* rhombohedral Ag3CdIn4 (R-3m, #166), start: r²SCAN: G0W0 from r²SCAN lifetime of electrons at 2 eV by G0W0 14.6 fs, inelastic mean free path of electrons at 2 eV by G0W0 21.3 nm, lifetime of holes at 2 eV by G0W0 11.4 fs, inelastic mean free path of holes at 2 eV by G0W0 11.9 nm, inelastic mean free path of electrons at 5 eV by G0W0 4.2 nm
* BeB2 (P6/mmm): G0W0 from r²SCAN lifetime of electrons at 2 eV by G0W0 11.3 fs, inelastic mean free path of electrons at 2 eV by G0W0 17.7 nm, inelastic mean free path of electrons at 5 eV by G0W0 5.2 nm, lifetime of holes at 2 eV by G0W0 8.5 fs, inelastic mean free path of holes at 2 eV by G0W0 9.2 nm
* Sn2BiSb4 (R-3m), start: r²SCAN: G0W0 from r²SCAN lifetime of electrons at 2 eV by G0W0 11.3 fs, inelastic mean free path of electrons at 2 eV by G0W0 15.3 nm, lifetime of holes at 2 eV by G0W0 7.2 fs, inelastic mean free path of holes at 2 eV by G0W0 7.6 nm, inelastic mean free path of electrons at 5 eV by G0W0 2.6 nm
* LiSr2As (R3m), start: r²SCAN: G0W0 from r²SCAN lifetime of electrons at 2 eV by G0W0 3.3 fs, inelastic mean free path of electrons at 2 eV by G0W0 1.0 nm, lifetime of holes at 2 eV by G0W0 8.6 fs, inelastic mean free path of holes at 2 eV by G0W0 2.0 nm, inelastic mean free path of electrons at 5 eV by G0W0 0.4 nm
* tetragonal Zr4NbC5 (I4/mmm, #139): G0W0 from r²SCAN lifetime of electrons at 2 eV by G0W0 9.6 fs, inelastic mean free path of electrons at 2 eV by G0W0 5.9 nm, inelastic mean free path of electrons at 5 eV by G0W0 1.2 nm, lifetime of holes at 2 eV by G0W0 15.2 fs, inelastic mean free path of holes at 2 eV by G0W0 8.8 nm